- C9H7FO (P-1): r2SCAN+rVV10 volume of the unit cell 669.6 Å³, number of atoms in the cell 72, volume per atom 9.300 Å³
- SnIrLa2 (P2_1/m): r²SCAN volume of the conventional unit cell 231.2 Å³, number of formula units Z 2